## Y3Ga5TiO14 (space group P321)
r2SCAN meta-GGA results
convex hull distance ΔE_hull: 54 meV per atom
E_coh per atom: 5.92 eV/atom
mass per unit volume: 5.34 g/cm3

## InIBr₂ (space group P1̄)
r²SCAN+rVV10 results
convex hull distance ΔE_hull: 5 meV per atom
E_coh per atom: 2.64 eV/atom
mass per unit volume: 4.88 g/cm3
formation energy per atom including spin-orbit coupling: -0.865 eV/atom